Computed values

Cu2 H6 Mg1 Sr1 (space group C2/c); r2SCAN; Cu 3d PDOS per atom integrated over occupied states: 9.8; VBM-referenced center of mass of the occupied Cu 3d partial DOS: -2.22 eV; H 1s PDOS per atom integrated over occupied states: 1.6; VBM-referenced center of mass of the occupied H 1s partial DOS: -4.33 eV
Bi4 Cu3 La3 (space group I$\bar{4}$3d), hydrogen interstitial defect, at the chemical potential limit most favorable to the defect; r2SCAN+rVV10 with HSE06 band edges (remark: further charges may be stable); defect formation energy at the valence band maximum (q = +1): 1.02 eV; defect formation energy at the valence band maximum (q = 0): 1.52 eV; defect formation energy at the valence band maximum (q = -1): 2.00 eV
Li2 Mo1 N4 Si1 (space group I$\bar{4}$); r2SCAN; electron effective mass in the ab plane: 1.1 m_0; electron mass parallel to the c-axis: 0.80 m_0
As1 Li1 O6 Si2 (space group C2/c); r2SCAN; V$_{zz}$ at the Li nucleus: -0.043 ×10²¹ V/m²; electric field gradient asymmetry η at the lithium nucleus: 0.02; Li NQCC (absolute value): 0.042 MHz; maximum lithium nuclear quadrupole resonance (NQR) frequency: 0.021 MHz; V$_{zz}$ at the Si nucleus: -2.51 ×10²¹ V/m²; electric field gradient asymmetry η at the silicon nucleus: 0.38
TiNb2TaC3 (space group R3m); MACE-MPA-0 (machine-learned potential) (remark: doubtful: the cell is unstable against strain in DFT); C44: 5.48 GPa; isotropic Poisson ratio (VRH): 0.413
Ba1 Ir1 P1 (space group P2$_{1}$3), Al in dilute solid solution; r2SCAN (remark: it replaces P); ΔH$_{sol}$ at saturation: 1.07 eV; solute relaxation volume: 9.7 Å³ per solute atom
ordered Zr$_{0.8}$Ti$_{0.2}$Mg (space group P4/mmm), under biaxial strain of +1% in the (001) plane; HSE12; calculated bandgap energy: 0.00 eV
Li2 Na1 Np3 S6 (space group C2/m); HSE06; calculated bandgap energy: 0.87 eV
Co4 Fe4 Ni4 Pd1 Pt3 (space group C2/m); HSE06 (remark: doubtful: it includes the strain energy of another functional's geometry); ΔH$_{f}$: -0.30 eV atom⁻¹
As1 O6 Sr2 Y1 (space group R$\bar{3}$); r2SCAN; formation energy relative to the convex hull: 60 meV atom⁻¹; cohesive energy of the solid: 5.61 eV atom⁻¹; density ρ: 5.59 g/cm³
Cl1 Cs2 I3 Pb1 (space group Immm); HSE06; electron effective mass m*: 0.22 m_0
La2Pd3Ag (space group Pnma); r2SCAN; La 5d PDOS per atom integrated over occupied states: 2.1; band center ε_5d − E$_{F}$ of occupied La states: -2.37 eV; La 4f PDOS per atom integrated over occupied states: 0.2; band center ε_4f − E$_{F}$ of occupied La states: -2.41 eV; Pd 4d PDOS per atom integrated over occupied states: 9.3; band center ε_4d − E$_{F}$ of occupied Pd states: -2.98 eV
alpha-CF4 (space group C2/c); HSE06+BSE; E$_{B}$ of the lowest-lying direct exciton: 3.406 eV; lowest bright exciton energy: 9.570 eV; real part of the complex refractive index at 589 nm with excitonic effects: 1.337
SrCaSn2O6 (space group Pmc21), at 300 K; r2SCAN; ω at 50% κ$_{ph}$ accumulation (100 nm grains): 81 cm⁻¹; ω at 90% κ$_{ph}$ accumulation (100 nm grains): 313 cm⁻¹
Cs2Ni3Se4 (space group Fmmm), electrons; HSE06 with spin–orbit coupling; (S²σ/τ)_max at T = 300 K: 23 ×10¹⁰ W/(m K² s); (S²σ/τ)_max at T = 600 K: 42 ×10¹⁰ W/(m K² s); (S²σ/τ)_max at T = 900 K: 49 ×10¹⁰ W/(m K² s)
beta-Si$_{3}$N$_{4}$, complex of a phosphorus dopant on a silicon site and a titanium dopant on a silicon site; PBE0 (remark: some electrons of P_Si–Ti_Si(-3) may be the host's own); ε(-2/-3) − E$_{v}$: 5.88 eV
bixbyite In2O3 (space group Ia-3), C on O's site next to Ge on In's site; HSE06 (remark: the host may rearrange around C_O–Ge_In(+7); C_O–Ge_In(+7) may not be converged; the host may rearrange around C_O–Ge_In(+5); C_O–Ge_In(+5) may not be converged); ε(+7/+5) − E$_{v}$: 0.86 eV; E$_{c}$ − ε(+7/+5): 1.74 eV
Hf3Br2Cl4 (space group P3m1), -2.25% biaxial strain in the (0001) plane, other dimensions held; PET-OMat-S+D3(BJ) (machine-learned potential); strain energy per atom: 11.18 meV atom⁻¹; average in-plane stress (tensile positive): -3.971 GPa
Al1 Cu1 S1 Te1 (space group Cc); r2SCAN+rVV10; volume per atom: 22.2 Å3/atom
Au1 Si1 U1 (space group P$\bar{6}$m2); r2SCAN; ΔH$_{f}$: -0.49 eV atom⁻¹
HoAu2 (space group I4/mmm); r2SCAN+D3; ΔH$_{f}$: -0.96 eV atom⁻¹
Ca1 Mn1 O8 P2 (space group P$\bar{3}$); r2SCAN+U and HSE06 (remark: has imaginary modes); high-frequency relative permittivity: 3.78; n: 1.94; n$_{max}$ − n$_{min}$: 0.040; normal-incidence reflectance below the band gap: 0.103; electronic dipole polarizability: 15.4 Å³ per formula unit; maximum polar-mode LO frequency ω$_{LO}$: 1189 cm⁻¹
Zn2TeSe (space group P-4m2); r2SCAN with spin–orbit coupling; undoped Seebeck coefficient at 900 K in the density-of-states scattering model: -723 μV K⁻¹
Fe7 V6 (space group R$\bar{3}$m); r2SCAN; net spin moment: 0.61 μ_B/atom
Ti$_{2}$GaN MAX phase, (20$\bar{2}$1) face; PBEsol; surface energy γ: 2.03 J m-2
Al6 Be1 O10 (space group P2$_{1}$/c); optB86b-vdW; ΔH$_{f}$: -3.19 eV atom⁻¹ [expt.: Al6 Be1 O10 (phase not stated): formation enthalpy -1344.9 kcal/mol, or -3.4306 eV/atom (298 K)]
Ra2CrUO6 (space group Fm-3m); r2SCAN+U; formation energy relative to the convex hull: 0.0 meV atom⁻¹; density ρ: 9.33 g/cm³
C3 Nb4 Pb2 (space group P$\bar{3}$m1); r2SCAN; calculated bandgap energy: 0.00 eV
Sc3PbC (space group Pm-3m); r2SCAN (remark: metallic, and in good metals electrons carry most of the heat); ratio of bulk to shear moduli (K/G): 1.24; compressional wave velocity: 5.87 km s⁻¹; shear-wave speed c$_{s}$: 3.66 km s⁻¹; average sound velocity: 4.03 km s⁻¹; Θ$_{D}$: 451 K; κ$_{min}$: 1.0 W/m-K
As6 Mn7 Mo1 (space group C2/m); r2SCAN+rVV10; ΔH$_{f}$: -0.41 eV atom⁻¹
Sc2NiIrIn4 (space group Amm2); r2SCAN; In 5s PDOS per atom integrated over occupied states: 1.1; band center ε_5s − E$_{F}$ of occupied In states: -6.21 eV; In 5p PDOS per atom integrated over occupied states: 2.4; band center ε_5p − E$_{F}$ of occupied In states: -3.22 eV
CuBO2 (space group I-42d); r2SCAN; root-mean-square displacement of Cu along one axis at 298 K: 0.101 Å; root-mean-square displacement of B along one axis at 298 K: 0.064 Å; root-mean-square displacement of O along one axis at 298 K: 0.069 Å